Ag2CaGeSe4 (I222), n-type conduction by r2SCAN+SOC (remark: The undoped crystal's own electrons and holes change the coefficient by 10 μV/K or more up to 10¹⁸ per cm³ at 300 K, up to 10¹⁹ at 600 K and up to 10²⁰ at 900 K, and the second set's often at heavier doping and lower temperature too. Those values hang on the gap, and on giving electrons and holes the same relaxation time. r2SCAN usually makes a gap too narrow. HSE06 gives these bands a gap of 0.63 eV) => Seebeck coefficient at 900 K and a carrier concentration of 1e+18 cm⁻³ -11 uV/K, Seebeck coefficient at 900 K and a carrier concentration of 1e+19 cm⁻³ -95 uV/K, Seebeck coefficient at 900 K and a carrier concentration of 1e+20 cm⁻³ -190 uV/K, Seebeck coefficient at 900 K and a carrier concentration of 1e+21 cm⁻³ -95 uV/K
Hg2ZnTe3 (Cc), holes by r2SCAN+SOC (remark: The undoped crystal's own electrons and holes change the coefficient by 10 μV/K or more up to 10¹⁹ per cm³ at 300 K, up to 10¹⁹ at 600 K and up to 10²⁰ at 900 K, and the second set's often at heavier doping and lower temperature too. Those values, of which some even have their sign reversed, hang on the gap, and on giving electrons and holes the same relaxation time. r2SCAN usually makes a gap too narrow. HSE06 gives these bands a gap of 0.38 eV) => Seebeck coefficient at 900 K and a carrier concentration of 1e+18 cm⁻³ -55 uV/K, Seebeck coefficient at 900 K and a carrier concentration of 1e+19 cm⁻³ 57 uV/K, Seebeck coefficient at 900 K and a carrier concentration of 1e+20 cm⁻³ 196 uV/K, Seebeck coefficient at 900 K and a carrier concentration of 1e+21 cm⁻³ 78 uV/K
barium magnesium oxide BaMg2O3 (Immm), n-type conduction by HSE06+SOC => Seebeck coefficient at 900 K and a carrier concentration of 1e+18 cm⁻³ -587 uV/K, Seebeck coefficient at 900 K and a carrier concentration of 1e+19 cm⁻³ -391 uV/K, Seebeck coefficient at 900 K and a carrier concentration of 1e+20 cm⁻³ -208 uV/K, Seebeck coefficient at 900 K and a carrier concentration of 1e+21 cm⁻³ -76 uV/K
InSiSe3 (P-31m), hole carriers by r2SCAN+SOC => Seebeck coefficient at 900 K and a carrier concentration of 1e+18 cm⁻³ 744 uV/K, Seebeck coefficient at 900 K and a carrier concentration of 1e+19 cm⁻³ 552 uV/K, Seebeck coefficient at 900 K and a carrier concentration of 1e+20 cm⁻³ 354 uV/K, Seebeck coefficient at 900 K and a carrier concentration of 1e+21 cm⁻³ 163 uV/K